DFT results

| Compound | Space group | Functional | Remark | Result |
|---|---|---|---|---|
| LuAl | Pbcm | r²SCAN+rVV10 | - | volume of the conventional unit cell 345.0 Å³; number of formula units Z 8 |
| TiNbGeC | P-6m2 | DFT (LDA) | - | volume of the conventional unit cell (8 atoms) 106.9 Å³; volume per atom 13.36 Å³ |
| Ta3Ru | Pm-3n | hybrid DFT (HSE06) | - | volume of the conventional unit cell 134.6 Å³; number of formula units Z 2 |
| indium(I) iodide (InI) | Pm-3m | HSEsol | - | volume of the conventional unit cell (2 atoms) 70.20 Å³ |
| La2AuGe2 | I4_1/amd | DFT (r2SCAN) | - | volume of the conventional unit cell 1022 Å³; number of atoms in the cell 40; volume per atom 25.55 Å³ |
| ZrSnSe4 | P3m1 | PBE+D3(BJ) | - | volume of the conventional unit cell 151.0 Å³; number of formula units Z 1 |
| TaCoCuAl | Pmm2 | DFT-PBEsol | - | volume of the conventional unit cell 53.61 Å³; number of atoms in the cell 4; volume per atom 13.40 Å³ |
| NiCuAl2 | I-4m2 | vdW-DF3-opt1 | - | volume of the conventional unit cell (Z = 2) 99.10 Å³ |
| C2N2Se | Cmce | HSE06+D3 | - | volume of the conventional unit cell (Z = 8) 850.3 Å³ |
| Mg2Ag3In3 | P-6m2 | BLYP | - | volume of the conventional unit cell (8 atoms) 182.8 Å³ |
| SrPdAg | Imma | hybrid DFT (HSE06) | - | volume of the conventional unit cell (Z = 4) 267.3 Å³ |
| ZrTi2Ni | Cmcm | DFT (r2SCAN) | - | volume of the conventional unit cell (16 atoms) 270.9 Å³ |
| Zr3TaGa2 | P-3m1 | PET-OMat-S (machine-learned potential) | - | volume of the conventional unit cell (Z = 1) 116.2 Å³ |
| HfSc3N4 | Pm-3m | RPBE | - | volume of the conventional unit cell (Z = 1) 93.83 Å³ |
| TaNi4Al5 | P4/mmm | DFT (r2SCAN) | - | volume of the conventional unit cell 126.7 Å³; number of formula units Z 1 |
| Zn3SiO5 | P2_1 | DFT (r2SCAN) | - | volume of the conventional unit cell (36 atoms) 441.7 Å³; volume per atom 12.27 Å³ |
| TiPt2 | I4/mmm | PET-OMat-S (machine-learned potential) | - | volume of the conventional unit cell 94.67 Å³; number of atoms in the cell 6 |
| CaSrCd2 | R3m | PET-OMat-S (machine-learned potential) | doubtful: it relaxed to a cell whose proportions differ from the given one's by over 8% | volume of the conventional unit cell (hexagonal axes) 420.9 Å³; number of formula units Z 3 |
| rhabdophane-type yttrium phosphate | - | DFT-PBEsol | - | volume of the conventional unit cell 253.3 Å³; number of atoms in the cell 18 |
| Ta5NbS4 | Aem2 | r²SCAN+rVV10 | - | volume of the conventional unit cell 726.4 Å³; number of formula units Z 4 |
| PtNi2 | I41/amd | DFT (r2SCAN) | doubtful | volume of the conventional unit cell 295.8 Å³; number of atoms in the cell 24; volume per atom 12.32 Å³ |
| Fr3CoBr5 | I4/mcm | r²SCAN+U+rVV10 | - | volume of the conventional unit cell 1423 Å³; number of atoms in the cell 36 |
| Ag6AsPO8 | R3 | hybrid DFT (HSE06) | doubtful | volume of the conventional unit cell (hexagonal axes, 48 atoms) 690.3 Å³ |
| PbHg6S7 | R3m | DFT (r2SCAN) | - | volume of the conventional unit cell (hexagonal axes) 1148 Å³; number of atoms in the cell 42 |
| ordered Sr0.75Ca0.25Se | Pm-3m | DFT (r2SCAN) | - | volume of the conventional unit cell 238.9 Å³; number of atoms in the cell 8 |
| ScIr2Pb | Fm-3m | SevenNet-l3i5 (machine-learned potential) | - | volume of the conventional unit cell 288.5 Å³; number of atoms in the cell 16 |
| Si3B4O12 | Cm | DFT (r2SCAN) | - | volume of the conventional unit cell (Z = 8) 3516 Å³; volume per atom 23.13 Å³ |
| Os4PtBe3 | P4/mmm | DFT (r2SCAN) | - | volume of the conventional unit cell (8 atoms) 94.00 Å³ |
| CaLaIn4 | Imm2 | DFT-PBEsol | - | volume of the conventional unit cell 322.7 Å³; number of atoms in the cell 12 |
| sodium iodate (NaIO3) | Pnma | MACE-MPA-0 (machine-learned potential) | - | volume of the conventional unit cell (20 atoms) 313.0 Å³; volume per atom 15.65 Å³ |
| Hf6O | R-3 | DFT (r2SCAN) | - | volume of the conventional unit cell (hexagonal axes, Z = 3) 407.8 Å³ |
| TiSnS4 | Imma | DFT-PBE | - | volume of the conventional unit cell 538.9 Å³; number of atoms in the cell 24; volume per atom 22.46 Å³ |